First-principles data

Crystal  Functional  Remark  Result
amorphous Si₃₀N₂₂H₄₈ (density 2.353 g/cm³)  r²SCAN+rVV10  a learned potential made the glass; the glass is under strong stress; this method failed its lab check; its conductivities tend to be low  Allen-Feldman thermal conductivity (600 K) 1.16 W/(m K)
amorphous Si₀.₅₃Al₀.₄₇O₀.₇₀₆N₀.₇₀₆  r²SCAN+rVV10  a learned potential made the glass; this method failed its lab check; its conductivities tend to be low  Allen-Feldman thermal conductivity (100 K) 0.501 W/(m K); Allen-Feldman thermal conductivity (150 K) 0.789 W/(m K); Allen-Feldman thermal conductivity (200 K) 1.01 W/(m K); Allen-Feldman thermal conductivity (250 K) 1.17 W/(m K); Allen-Feldman thermal conductivity (400 K) 1.45 W/(m K); Allen-Feldman thermal conductivity (500 K) 1.55 W/(m K)
amorphous Si₀.₉₅Al₀.₀₅O₀.₀₆₇N₁.₂₇₂  r²SCAN+rVV10  a learned potential made the glass; this method failed its lab check; its conductivities tend to be low  Allen-Feldman thermal conductivity (100 K) 0.518 W/(m K); Allen-Feldman thermal conductivity (150 K) 0.857 W/(m K); Allen-Feldman thermal conductivity (200 K) 1.12 W/(m K); Allen-Feldman thermal conductivity (250 K) 1.33 W/(m K); Allen-Feldman thermal conductivity (400 K) 1.68 W/(m K); Allen-Feldman thermal conductivity (500 K) 1.80 W/(m K)
amorphous Ge29Sn27In23Zn21 oxide  r²SCAN+rVV10  a learned potential made the glass; this method failed its lab check; its conductivities tend to be low  Allen-Feldman thermal conductivity (100 K) 0.408 W/(m K); Allen-Feldman thermal conductivity (150 K) 0.531 W/(m K); Allen-Feldman thermal conductivity (200 K) 0.613 W/(m K); Allen-Feldman thermal conductivity (250 K) 0.670 W/(m K); Allen-Feldman thermal conductivity (400 K) 0.758 W/(m K); Allen-Feldman thermal conductivity (500 K) 0.785 W/(m K)
amorphous As15Se85  r²SCAN+rVV10  a learned potential made the glass; this method failed its lab check; its conductivities tend to be low  Allen-Feldman thermal conductivity (600 K) 0.135 W/(m K)
amorphous Hf54Mg38Sr8 oxynitride with 6% N  r²SCAN+rVV10  a learned potential made the glass; this method failed its lab check; its conductivities tend to be low  Allen-Feldman thermal conductivity (600 K) 0.955 W/(m K)
amorphous Sb29Ge23S24Se24  r²SCAN+rVV10  a learned potential made the glass; this method failed its lab check; its conductivities tend to be low  Allen-Feldman thermal conductivity (600 K) 0.166 W/(m K)
amorphous Sb₃₃Te₃₅Se₃₂  r²SCAN+rVV10  a learned potential made the glass; this method failed its lab check; its conductivities tend to be low  Allen-Feldman thermal conductivity (600 K) 0.172 W/(m K)
amorphous Ti61Al39 oxide  r²SCAN+rVV10  a learned potential made the glass; this method failed its lab check; its conductivities tend to be low  Allen-Feldman thermal conductivity (100 K) 0.560 W/(m K); Allen-Feldman thermal conductivity (150 K) 0.860 W/(m K); Allen-Feldman thermal conductivity (200 K) 1.08 W/(m K); Allen-Feldman thermal conductivity (250 K) 1.25 W/(m K); Allen-Feldman thermal conductivity (400 K) 1.52 W/(m K); Allen-Feldman thermal conductivity (500 K) 1.60 W/(m K)
amorphous 22SiO₂-18ZrO₂-6ZnO-54TeO₂ (mol%)  r²SCAN+rVV10  a learned potential made the glass; this method failed its lab check; its conductivities tend to be low  Allen-Feldman thermal conductivity (100 K) 0.303 W/(m K); Allen-Feldman thermal conductivity (150 K) 0.393 W/(m K); Allen-Feldman thermal conductivity (200 K) 0.454 W/(m K); Allen-Feldman thermal conductivity (250 K) 0.497 W/(m K); Allen-Feldman thermal conductivity (400 K) 0.568 W/(m K); Allen-Feldman thermal conductivity (500 K) 0.591 W/(m K)
amorphous Al₀.₇₇La₀.₂₃O₁.₀₁₈N₀.₃₂₁  r²SCAN+rVV10  a learned potential made the glass; this method failed its lab check; its conductivities tend to be low  Allen-Feldman thermal conductivity (100 K) 0.410 W/(m K); Allen-Feldman thermal conductivity (150 K) 0.625 W/(m K); Allen-Feldman thermal conductivity (200 K) 0.786 W/(m K); Allen-Feldman thermal conductivity (250 K) 0.903 W/(m K); Allen-Feldman thermal conductivity (400 K) 1.10 W/(m K); Allen-Feldman thermal conductivity (500 K) 1.16 W/(m K)
amorphous 58ZnO-31SnO₂-11MgO (mol%)  r²SCAN+rVV10  a learned potential made the glass; this method failed its lab check; its conductivities tend to be low  Allen-Feldman thermal conductivity (100 K) 0.459 W/(m K); Allen-Feldman thermal conductivity (150 K) 0.603 W/(m K); Allen-Feldman thermal conductivity (200 K) 0.702 W/(m K); Allen-Feldman thermal conductivity (250 K) 0.770 W/(m K); Allen-Feldman thermal conductivity (400 K) 0.873 W/(m K); Allen-Feldman thermal conductivity (500 K) 0.904 W/(m K)
amorphous Si90Ca10 oxide  r²SCAN+rVV10  a learned potential made the glass; the cells have voids; this method failed its lab check; its conductivities tend to be low  Allen-Feldman thermal conductivity (600 K) 1.09 W/(m K)
an amorphous solid of 34.0% Si, 66.0% Te by atoms  r²SCAN+rVV10  a learned potential made the glass; this method failed its lab check; its conductivities tend to be low  Allen-Feldman thermal conductivity (100 K) 0.106 W/(m K); Allen-Feldman thermal conductivity (150 K) 0.112 W/(m K); Allen-Feldman thermal conductivity (200 K) 0.116 W/(m K); Allen-Feldman thermal conductivity (250 K) 0.118 W/(m K); Allen-Feldman thermal conductivity (400 K) 0.121 W/(m K); Allen-Feldman thermal conductivity (500 K) 0.121 W/(m K)
amorphous 51.5Bi₂O₃-48.5PbO (mol%)  r²SCAN+rVV10  a learned potential made the glass; the cells have voids; this method failed its lab check; its conductivities tend to be low  Allen-Feldman thermal conductivity (600 K) 0.414 W/(m K)
amorphous Hf₁₈.₁₈Si₁₈.₁₈N₁₈.₁₈O₄₅.₄₅  r²SCAN+rVV10  a learned potential made the glass; this method failed its lab check; its conductivities tend to be low  Allen-Feldman thermal conductivity (600 K) 0.805 W/(m K)
amorphous SiO₁.₄₇₉N₀.₃₄₇  r²SCAN+rVV10  a learned potential made the glass; this method failed its lab check; its conductivities tend to be low  Allen-Feldman thermal conductivity (600 K) 1.24 W/(m K)
amorphous Ta80Ti13Si7 oxide  r²SCAN+rVV10  a learned potential made the glass; this method failed its lab check; its conductivities tend to be low  Allen-Feldman thermal conductivity (600 K) 0.800 W/(m K)
amorphous Ge₅Te₈₅Se₁₀  r²SCAN+rVV10  a learned potential made the glass; this method failed its lab check; its conductivities tend to be low  Allen-Feldman thermal conductivity (100 K) 0.133 W/(m K); Allen-Feldman thermal conductivity (150 K) 0.137 W/(m K); Allen-Feldman thermal conductivity (200 K) 0.139 W/(m K); Allen-Feldman thermal conductivity (250 K) 0.139 W/(m K); Allen-Feldman thermal conductivity (400 K) 0.140 W/(m K); Allen-Feldman thermal conductivity (500 K) 0.140 W/(m K)
amorphous Ge13Se65Te22  r²SCAN+rVV10  a learned potential made the glass; this method failed its lab check; its conductivities tend to be low  Allen-Feldman thermal conductivity (100 K) 0.114 W/(m K); Allen-Feldman thermal conductivity (150 K) 0.119 W/(m K); Allen-Feldman thermal conductivity (200 K) 0.120 W/(m K); Allen-Feldman thermal conductivity (250 K) 0.121 W/(m K); Allen-Feldman thermal conductivity (400 K) 0.122 W/(m K); Allen-Feldman thermal conductivity (500 K) 0.123 W/(m K)
amorphous Al₀.₄₆Ba₀.₂Mg₀.₁₉Si₀.₁₅O₁.₀₇₃N₀.₂₀₄  r²SCAN+rVV10  a learned potential made the glass; this method failed its lab check; its conductivities tend to be low  Allen-Feldman thermal conductivity (600 K) 0.975 W/(m K)
amorphous Ge41As20Sb8Te31  r²SCAN+rVV10  a learned potential made the glass; this method failed its lab check; its conductivities tend to be low  Allen-Feldman thermal conductivity (600 K) 0.174 W/(m K)
amorphous 30.9Al₂O₃-30.2SiO₂-25.9HfO₂-12.9Ta₂O₅ (mol%)  r²SCAN+rVV10  a learned potential made the glass; this method failed its lab check; its conductivities tend to be low  Allen-Feldman thermal conductivity (600 K) 0.979 W/(m K)
amorphous Sb₅₂Te₄₈  r²SCAN+rVV10  a learned potential made the glass; this method failed its lab check; its conductivities tend to be low  Allen-Feldman thermal conductivity (600 K) 0.171 W/(m K)